Computed values

Within r2SCAN+rVV10, C$_{30}$H$_{24}$N$_4$ (space group P$\bar{1}$) is found to have a formation energy of 0.03 eV per atom. Rb2UI4F2 (space group C2/m) was studied in r2SCAN+U, where its formation energy equals -2.16 eV per atom. Within r2SCAN, MnCoAl (space group I4mm) is found to have a formation energy of -0.36 eV per atom. Within MACE-MPA-0 (machine-learned potential), ScNi4Zn (space group F-43m) is found to have a formation energy of -0.40 eV per atom. Ba$_3$CaTa$_2$O$_9$ (space group P$\bar{3}$m1) was studied in PBEsol, where its formation energy equals -3.14 eV per atom. KCl$_2$ (space group I4/mmm) was studied in r2SCAN+D3(BJ)-ATM, where its formation energy equals -1.58 eV per atom. Mn$_2$AuS$_3$ (space group Ibam) was studied in r2SCAN, where its formation energy equals -0.66 eV per atom. Within SevenNet-l3i5 (machine-learned potential), HfYB$_4$ (space group Pmmm) is found to have a formation energy of -0.78 eV per atom.